Q: What does PET-OMat-S (machine-learned potential) give for FeCoIn (space group P3m1)?
A: The unit cell volume is 84.77 Å³, the number of atoms in the cell is 6 and the volume per atom is 14.13 Å³.

Task: estimate the r2SCAN meta-GGA result for ZnAg3O2 (space group P63/mmc).
Answer: unit cell volume (12 atoms) 157.3 Å³

Task: estimate the r²SCANh result for Ge2AsP3 (space group Pnma).
Answer: unit cell volume 559.7 Å³ and number of formula units Z 4

Task: estimate the PBE+D4 result for LiCaO2 (space group P4/mmm).
Answer: unit cell volume (4 atoms) 46.69 Å³

Task: estimate the PET-OMAD-S+D3(BJ) (machine-learned potential) result for MgZn2S2Se (space group P3m1).
Answer: unit cell volume (Z = 1) 124.2 Å³

Q: What does r²SCAN+rVV10 give for GaCdSbTe (space group R3m)?
A: The unit cell volume (hexagonal axes, 12 atoms) is 376.0 Å³ and the volume per atom is 31.33 Å³.

Q: What does r2SCAN meta-GGA give for Zr2HfSiC4 (space group P3m1)?
A: The unit cell volume is 118.1 Å³, the number of atoms in the cell is 8 and the volume per atom is 14.77 Å³.

Task: estimate the PET-MAD-S 1.6 (machine-learned potential) result for NiCo2Si6 (space group I4/mmm).
Answer: unit cell volume 226.5 Å³ and number of atoms in the cell 18